NiInCr4S8 (F-43m) was studied in DFT-r2SCAN, where its rigidity modulus equals 41.2 GPa, its elastic modulus equals 107 GPa, its lateral contraction ratio ν equals 0.30, its volumetric mass density equals 4.19 g/cm³, its bulk modulus equals 88.8 GPa and its elastic anisotropy index Aᵁ equals 0.04.